According to r²SCAN, CoRh2Ir (#47) has a V_zz(Co) of 2.60 ×10²¹ V/m², an unsigned quadrupole coupling constant (QCC) of Co of 26.4 MHz, a highest ν_NQR(Co) of 5.53 MHz, a V_zz(Rh) of -1.58 ×10²¹ V/m² and a Rh quadrupolar asymmetry parameter η_Q of 0.16.
At the r2SCAN+rVV10 level, Tl3GeF7 (#8) shows a V_zz(Ge) of 0.38 ×10²¹ V/m², a Ge quadrupolar asymmetry parameter η_Q of 0.98, an unsigned quadrupole coupling constant (QCC) of Ge of 1.78 MHz and a highest ν_NQR(Ge) of 0.272 MHz.
At the r²SCAN level, CaRuB (#187) shows a V_zz(Ca) of -3.96 ×10²¹ V/m², a Ca quadrupolar asymmetry parameter η_Q of 0.00, an unsigned quadrupole coupling constant (QCC) of Ca of 3.91 MHz, a highest ν_NQR(Ca) of 0.838 MHz, a V_zz(Ru) of 6.22 ×10²¹ V/m² and a Ru quadrupolar asymmetry parameter η_Q of 0.00.
At the r2SCAN+U level, mitscherlichite (K2CuCl4·2H2O) shows a V_zz(K) of 0.116 ×10²¹ V/m², a K quadrupolar asymmetry parameter η_Q of 0.00, an unsigned quadrupole coupling constant (QCC) of K of 0.170 MHz, a highest ν_NQR(K) of 0.085 MHz, a V_zz(Cu) of -16.7 ×10²¹ V/m² and a Cu quadrupolar asymmetry parameter η_Q of 0.20.